Calculated properties

Crystal; Symmetry; Case; Functional; Remark; Result
melt-quenched amorphous Co–Fe–B (66 at.% Co, 7 at.% Fe and 27 at.% B); -; -; r2SCAN; a learned potential made the glass; "harmonic heat capacity at 100 K 0.219 J/(g K); harmonic heat capacity at 150 K 0.320 J/(g K); harmonic heat capacity at 200 K 0.385 J/(g K); harmonic heat capacity at 250 K 0.427 J/(g K); harmonic heat capacity at 300 K 0.456 J/(g K); harmonic heat capacity at 400 K 0.491 J/(g K)"
Pd2Pt3Cu2; C2/m; -; r2SCAN; -; "Pd–Cu nearest-neighbor distance 2.64 angstrom; Pt–Cu nearest-neighbor distance 2.67 angstrom"
Ti2NbSe4; C2/m; -; r2SCAN; -; heat of formation -1.19 eV per atom
Rb2Pb2S3; C2/m; -; LDA; -; "hole conductivity effective mass (directional harmonic mean) 1.041 m0; Voigt–Reuss–Hill shear modulus 11.00 GPa; Hill-averaged Young's modulus 27.14 GPa; max. Γ phonon freq. (computed cell) 270.7 cm^-1; Poisson's ratio from the Hill-averaged bulk and shear moduli 0.234; aggregate compressional wave velocity V_P 2.413 km/s"
rhombohedral LaWN3; -; -; r2SCAN; -; "shear modulus μ 59 GPa; Young's modulus of elasticity 158 GPa"
HfAl3/Si(110) interface; -; -; r2SCAN; -; specific interfacial energy 1.00 J/m²
KAgF2; R-3m; -; r2SCAN; -; compression modulus 52 GPa
Ti10Sn7; P-31m; -; r2SCAN; -; cell volume per atom 19.1 Å³/atom
Ga2O3; -; P interstitial migration, β-phase, q = +3; r2SCAN; this method missed its lab check; energy barrier to migration along [0 1 0] 1.97 eV
Fm-3m MgSe(100)/F-43m InP(100) junction; -; -; r2SCAN+rVV10; -; "interface separation energy 0.479 J/m²; d_min (film–substrate) 2.65 angstrom; interface dipole -0.377 eV"
MgHfIrAl; F-43m; -; r2SCAN; signs depend on the cell's orientation; linear EO (Pockels) coefficient r41 -0.39 pm/V
Ba3TiO5; I4/mcm; (100) surface, ending in Ba over 2 O; r2SCAN; -; surface relaxation Δz of the outer Ba atoms (relative to the slab center, outward positive) -0.36 angstrom
ScTiCo2; Fm-3m; -; r2SCAN; -; cell volume per atom 14.3 Å³/atom
Ba2IrO4; I41/acd; (103) surface, ending in BaO2 over Ir; r2SCAN; -; "surface relaxation Δz of the outer O atoms (relative to the slab center, outward positive) -0.07 angstrom; surface relaxation Δz of the outer Ba atoms (relative to the slab center, outward positive) -0.11 angstrom"
Sr4Mg2SbAs3; Cm; -; PBEsol; doubtful; "orientationally averaged electronic relative permittivity ε_r,∞ 9.284; isotropically averaged refractive index n(λ → ∞) 3.047"
MnMoTeO6; P21212; -; r2SCAN+U+rVV10; -; "shear modulus μ 32.1 GPa; Young's modulus of elasticity 83.1 GPa; Poisson coefficient 0.29; crystallographic density D_x 5.19 g/cm^3; hydrostatic bulk modulus 62.3 GPa; A_U 1.2"